Computed values

[GGA-PBE] ZnGeO3 in C2/c: unit cell volume (Z = 8) = 500.9 Å³
[GGA-PBEsol] lithium cobalt(II) phosphate (LiCoPO₄) in I4̄: unit cell volume = 165.2 Å³, number of atoms in the cell = 14
[SevenNet-l3i5 (machine-learned potential)] TiCo in P-6m2 (remark: doubtful: it relaxed to a cell whose proportions differ from the given one's by over 8%): unit cell volume = 27.20 Å³, number of atoms in the cell = 2, volume per atom = 13.60 Å³
[GGA-PBE] Heusler YAu₂In in Fm3̄m: unit cell volume = 343.4 Å³, number of formula units Z = 4
[GGA-PBE] Li₄YScSi₃ in Pm: unit cell volume = 152.2 Å³, number of formula units Z = 1
[GGA-PBE] GaAlO3 in Pm-3m: unit cell volume (Z = 1) = 49.56 Å³
[WC] rock-salt mercury(II) telluride: unit cell volume = 217.7 Å³, number of atoms in the cell = 8, volume per atom = 27.21 Å³
[r²SCAN] TiRh₂ in Pnma: unit cell volume = 170.9 Å³, number of atoms in the cell = 12
[GGA-PBE] CsHfF₃ in Pm3̄m: unit cell volume (Z = 1) = 89.73 Å³, volume per atom = 17.95 Å³
[SevenNet-l3i5 (machine-learned potential)] ScWSiGe in Pmc2₁ (remark: doubtful: it relaxed to a cell whose proportions differ from the given one's by over 8%): unit cell volume (8 atoms) = 129.0 Å³
[r2SCAN+rVV10] Pd₅AgS in P4/mmm: unit cell volume = 107.4 Å³, number of formula units Z = 1, volume per atom = 15.34 Å³
[r2SCAN+rVV10] NaScSnCl₆ in P3̄1c: unit cell volume = 466.7 Å³, number of atoms in the cell = 18, volume per atom = 25.93 Å³
[GGA-PBEsol] PrNi₅ in P6/mmm: unit cell volume (6 atoms) = 81.54 Å³
[MACE-MPA-0 (machine-learned potential)] Nb4CoSi in P4/mcc: unit cell volume = 193.8 Å³, number of formula units Z = 2
[AM05] Cd₃HgSb₄As₄ in R3m: unit cell volume (hexagonal axes) = 885.1 Å³, number of formula units Z = 3
[r2SCAN+rVV10] NiGeSi2 in P-3m1: unit cell volume = 614.0 Å³, number of atoms in the cell = 40
[vdW-DF2] Ag5NiSn2 in Pmm2: unit cell volume (8 atoms) = 169.1 Å³, volume per atom = 21.14 Å³
[HSE] Au₃Bi in Pmmn: unit cell volume = 166.6 Å³, number of atoms in the cell = 8
[r2SCAN+D3] delafossite CuInO2 in R-3m: unit cell volume (hexagonal axes, Z = 3) = 162.4 Å³, volume per atom = 13.53 Å³
[LDA] TaNbC₂ in P3̄m1: unit cell volume (4 atoms) = 46.06 Å³
[r²SCAN] K₂YPuO₆ in Fm3̄m: unit cell volume = 611.2 Å³, number of formula units Z = 4, volume per atom = 15.28 Å³
[r²SCAN] TaMoCo₆ in I4mm: unit cell volume (16 atoms) = 183.8 Å³, volume per atom = 11.49 Å³
[AM05] CuAuSb₄ in Fdd2: unit cell volume = 1156 Å³, number of formula units Z = 8
[r²SCAN] SrCaCuGe₃ in Fmmm: unit cell volume (Z = 8) = 1090 Å³, volume per atom = 22.70 Å³
[r²SCAN] AgCu₂Al in F4̄3m: unit cell volume (16 atoms) = 218.5 Å³
[LDA] oP10-chromium tetraboride: unit cell volume (Z = 2) = 70.52 Å³
[r2SCAN+rVV10] Ba₃GaN₃ in P6₃/m: unit cell volume = 314.0 Å³, number of formula units Z = 2, volume per atom = 22.43 Å³
[PBE+D3(BJ)] TaMoS₂Se₂ in P3m1: unit cell volume = 115.4 Å³, number of formula units Z = 1, volume per atom = 19.24 Å³
[LDA] AuAlI4 in R-3m: unit cell volume (hexagonal axes, Z = 3) = 541.7 Å³
[GGA-PBEsol] Ba2Pd4As2BiSb in Cmcm (remark: doubtful: it relaxed to a cell whose proportions differ from the given one's by over 8%): unit cell volume = 906.1 Å³, number of atoms in the cell = 40
[r²SCAN] SrLa2Ga2 in P4/mbm: unit cell volume = 310.8 Å³, number of atoms in the cell = 10
[r²SCAN] dhcp palladium: unit cell volume = 60.02 Å³, number of atoms in the cell = 4